{"compound": "B32 ZnLi", "method": "DFT (PBEsol)", "unit cell volume (16 atoms) [Å³]": 222.8}
{"compound": "monoclinic LaAcCs2Se2S2", "space_group": "P2/m, No. 10", "method": "r2SCAN+SOC", "unit cell volume [Å³]": 288.1, "number of formula units Z": 1}
{"compound": "Cr2TiS4", "space_group": "C2/m", "method": "MACE-MPA-0 (machine-learned potential)", "unit cell volume [Å³]": 238.9, "number of formula units Z": 2}
{"compound": "orthorhombic Pd2O3 (dipalladium trioxide)", "space_group": "Cmmm, No. 65", "method": "r2SCAN meta-GGA", "unit cell volume [Å³]": 227.2, "number of atoms in the cell": 20}
{"compound": "monoclinic Ce2SrK3S6", "space_group": "C2/m, No. 12", "method": "r2SCAN+rVV10", "unit cell volume [Å³]": 665.0, "number of formula units Z": 2}
{"compound": "trigonal SnEuN2", "space_group": "P3m1, No. 156", "method": "MACE-MPA-0 (machine-learned potential)", "unit cell volume [Å³]": 71.76, "number of formula units Z": 1, "volume per atom [Å³]": 17.94}
{"compound": "rhombohedral YbBaO2", "space_group": "R-3m, No. 166", "method": "DFT-LDA", "unit cell volume (hexagonal axes, Z = 3) [Å³]": 187.9}
{"compound": "cubic CdO (cadmium monoxide)", "space_group": "Fm-3m, No. 225", "method": "SevenNet-0 (machine-learned potential)", "unit cell volume [Å³]": 109.5, "number of atoms in the cell": 8}